lanthanum bismuth arsenide (La₅BiAs₄) [I4/mmm]; r2SCAN+rVV10; 11 component of the elastic stiffness tensor in Voigt notation 117 GPa; 12 component of the elastic stiffness tensor in Voigt notation 59.8 GPa; 13 component of the elastic stiffness tensor in Voigt notation 21.8 GPa; 33 component of the elastic stiffness tensor in Voigt notation 159 GPa; 44 component of the elastic stiffness tensor in Voigt notation 28.7 GPa; 66 component of the elastic stiffness tensor in Voigt notation 67.8 GPa
La-Rh-Pt-Al compound LaRh₂Pt₅Al₄ [I4/mmm]; r²SCAN (remark: with spin-orbit coupling); formation energy ΔEcp relative to the most competing phases 51 meV/atom
Ir2P [Fm-3m]; r²SCAN; g(EF) 0.25 per eV per atom
RbKCu2Se2 [P-3m1]; LDA; conduction-band effective mass 0.10 mₑ
inverse trirutile Cr₂WO₆; r2SCAN+U; mean combined spin moment of each Cr atom and the polarization it induces 3 μB
Cu1 La1 S1 Te1 [P2₁/c], hole carriers; r2SCAN with spin–orbit coupling (remark: The undoped crystal's own electrons and holes change the coefficient by 10 μV/K or more up to 10¹⁸ per cm³ at 600 K and up to 10¹⁹ at 900 K, and the second set's often at heavier doping and lower temperature too. Those values hang on the gap, and on giving electrons and holes the same relaxation time. r2SCAN usually makes a gap too narrow. HSE06 gives these bands a gap of 0.87 eV); peak τ-scaled power factor σS²/τ at 300 K under the constraint abs(S) ≥ 100 μV K⁻¹ 2.5 ×10¹⁰ W/(m K² s)
C1 In1 O1 Y1 [P6₃mc]; GGA-PBEsol; wavenumber of the lowest-lying optical phonon at the Brillouin zone centre (negative if imaginary) 56.41 cm⁻¹
Al10 F36 Mg1 Ni1 Tl2 [P3m1]; Boltzmann equation in r2SCAN; fraction of the phonon thermal conductivity carried by interband tunneling at 300 K (r2SCAN BTE) 35.05 %; mean fractional phonon linewidth ⟨Γ/ω⟩ at T = 300 K from r²SCAN 2.2 %
ErFe2B2 [I4/mmm]; r²SCAN; reflectance at a wavelength of 450 nm 49 %; reflectance at a wavelength of 550 nm 53 %; reflectance at a wavelength of 633 nm 52 %; reflectance at a wavelength of 650 nm 52 %
C₈H₉BrN₂O [P2₁]; r2SCAN+rVV10; E above hull 267 meV/atom; E_coh 4.73 eV atom⁻¹; density 1.84 g/cm3
titanium tin sulfide (TiSn₃S₈) [R3̄m], +2% biaxial strain in the (11-20) plane; r²SCAN; atomic volume 23.5 Å³/atom
CoCu2In2 [P3m1]; HSE (remark: doubtful); largest local spin magnetic moment μ_spin 2.093 μB
Ca4 Sb2 Te1 [I4̄2d], electrons as charge carriers; r2SCAN with spin–orbit coupling (remark: The undoped crystal's own electrons and holes change the coefficient by 10 μV/K or more up to 10¹⁸ per cm³ at 900 K, and the second set's often at heavier doping and lower temperature too. Those values hang on the gap, and on giving electrons and holes the same relaxation time. r2SCAN usually makes a gap too narrow. HSE06 gives these bands a gap of 1.66 eV); thermopower at 600 K for a doping level of 1e+18 cm⁻³ -771 μV K⁻¹; thermopower at 600 K for a doping level of 1e+19 cm⁻³ -573 μV K⁻¹; thermopower at 600 K for a doping level of 1e+20 cm⁻³ -376 μV K⁻¹; thermopower at 600 K for a doping level of 1e+21 cm⁻³ -187 μV K⁻¹
NiSn [Pbam]; r²SCAN; occupation n_3d per Ni atom 9.0; DOS-weighted average of E − EF over occupied Ni 3d states -2.12 eV; occupation n_5s per Sn atom 1.5; DOS-weighted average of E − EF over occupied Sn 5s states -8.01 eV; occupation n_5p per Sn atom 2.8; DOS-weighted average of E − EF over occupied Sn 5p states -4.02 eV
La-Mg-Bi compound La₃MgBi₅ [P6₃/mcm]; r2SCAN+rVV10; density of states at the Fermi level with spin-orbit coupling 0.50 per eV per atom
Fe-Rh-Pt compound Fe₂RhPt [P4/mmm]; r²SCAN (remark: metallic, and in good metals electrons carry most of the heat); Pugh's ratio B/G 2.19; longitudinal acoustic velocity 5.25 km s⁻¹; transverse sound velocity 2.79 km s⁻¹; average sound velocity 3.12 km s⁻¹; ΘD 390 K; minimum lattice thermal conductivity 1.1 W/mK
Cu1 I1 O2 Sr1 [Cmcm]; r²SCAN; conduction-band effective mass 1.70 mₑ
As2 Au1 Te1 [P2/m]; r²SCAN; shear modulus μ 32.2 GPa; Young's modulus E 83.9 GPa; Poisson's ratio σ 0.30; density 8.71 g/cm3; bulk modulus −V(∂P/∂V) 67.4 GPa; universal anisotropy index A^U 1.5
indium gallium antimonide (InGa₆Sb₇) [P1], Vac_Sb⁰ defect (site 3 of 7), 28-atom cell, from the pure elements; GGA-PBEsol; ΔEf 2.72 eV
thallium uranium selenide (TlUSe₃) [C2/m]; r2SCAN+rVV10; E above hull 121 meV/atom; E_coh 4.28 eV atom⁻¹; density 7.27 g/cm3; ΔEf with SOC -0.974 eV atom⁻¹
Al1 In4 P1 Sb4 [R3m]; vdW-DF-cx; mean density of states in a window of roughly ±0.2 eV centred on EF 0.049 states/eV per atom
molybdenum boride (Mo₃B₂) [P4/mbm], (110) facet, a half layer of B termination above Mo₂B₂; r²SCAN; vacuum work function 5.04 eV
cesium lithium vanadium sulfide (Cs₂LiVS₄) [Fddd], hole carriers; HSE06 with spin–orbit coupling; thermopower at 900 K for a doping level of 1e+18 cm⁻³ 765 μV K⁻¹; thermopower at 900 K for a doping level of 1e+19 cm⁻³ 567 μV K⁻¹; thermopower at 900 K for a doping level of 1e+20 cm⁻³ 369 μV K⁻¹; thermopower at 900 K for a doping level of 1e+21 cm⁻³ 177 μV K⁻¹
Ba2 Ge1 O6 Zr1 [P4/mmm], P4/mmm order with 67% unlike pairs; r²SCAN; energy relative to the Fm3̄m ordering 31.26 meV/atom